Calculated properties

PbHgSTe (Pmm2) / SOGGA / conventional cell volume 273.7 Å³ / number of formula units Z 2
tetragonal ULi4S5 (I4/m) / r2SCAN / conventional cell volume (Z = 2) 364.2 Å³ / volume per atom 18.21 Å³
hexagonal TiN (P63/mmc) / r2SCAN / conventional cell volume 39.28 Å³ / number of formula units Z 2
monoclinic RuW3 (P2/m) / PBEsol / conventional cell volume (Z = 1) 61.05 Å³ / volume per atom 15.26 Å³
hexagonal BeZnMgTe3 (P61) / r2SCAN+rVV10 / conventional cell volume (Z = 6) 995.0 Å³
LaIrZn (P-6m2) / r2SCAN / conventional cell volume (Z = 1) 65.94 Å³ / volume per atom 21.98 Å³
rhombohedral In3Pt2Zn (R3m) / PBE / conventional cell volume (hexagonal axes, 18 atoms) 387.8 Å³
tetragonal Li12Na3FrGe4O16 (I4/m) / r2SCAN / conventional cell volume 811.4 Å³ / number of formula units Z 2
orthorhombic GaKO2 (Pbca) / HSE06 / conventional cell volume 976.0 Å³ / number of formula units Z 16 / volume per atom 15.25 Å³
tetragonal ZrSiO4 (I41/amd) / PBEsol / conventional cell volume 262.1 Å³ / number of atoms in the cell 24 / volume per atom 10.92 Å³
NaCl-type SnS / PBEsol / conventional cell volume (Z = 4) 189.0 Å³
tetragonal Sn2Au2Ca (I4/mmm) / OFR2 / conventional cell volume (10 atoms) 240.9 Å³ / volume per atom 24.09 Å³